crystal	space group	functional	remark	net magnetic moment [μB/formula unit]
ZnTi3Nb2O12	Cmmm	r2SCAN	-	0.00
SnHfF₈	C2/c	r2SCAN+rVV10	-	0.00
Cr₂CuBiO₆	Imm2	r2SCAN	-	4.0
NaAlSe2	Pna21	r2SCAN	-	0.00
SrCoZnP	P4/nmm	PBEsol	-	0.29
TaWO5	P-1	r2SCAN+U	-	0.00
YO	R3̄m	r2SCAN	-	0.00
VK₃OS₃	Cmc2₁	PBE	-	0.00
CuTi	Pmma	HSE06	-	1.19
RuCo₃	I4/mmm	r2SCAN	-	7.11
Co₁₀ThY	Cmmm	r2SCAN	-	15.1
Nb₂Na₅Se₈I₅	P1	r2SCAN+rVV10	-	0.00
Zr₄SiTe₂	I4/mcm	r2SCAN	-	0.00
Mn₃Ni₂O₈	P6₃mc	r2SCAN+U	the magnetic order is undecided	0.00
olivine-type Ca₂SiS₄	-	r2SCAN	-	0.00
AlSi₂ON₃	P6₃/m	HSEsol	-	0.00